compound & symmetry & method & result \\
\hline
Y4AuAl3 & P4/mmm & r2SCAN & unit-cell volume 187.4 Å³; number of formula units Z 1; volume per atom 23.43 Å³ \\
Ni3 Ru1 Si3 Ti1 & No. 38 & MACE-MPA-0 (machine-learned potential) & unit-cell volume 193.5 Å³; number of atoms in the cell 16 \\
Ca1 Rb1 Sb1 & No. 129 & HSE06 & unit-cell volume (Z = 2) 247.6 Å³ \\
AgCdAlTe3 & Cm & r2SCAN & unit-cell volume (12 atoms) 387.1 Å³ \\